crystal; theory; interfacial work of separation [J/m2]; minimum atom–atom distance between film and substrate [Å]; interface dipole (ID) [eV]
LiNbO2(0001) [P6_3/mmc]/FeP2(001) [Pnnm]; r2SCAN+rVV10; 1.06; 2.37; -3.09
Zn3P2(001) [P4_2/nmc]/CdS(100) [F-43m]; r2SCAN+rVV10; 1.50; 2.29; -1.75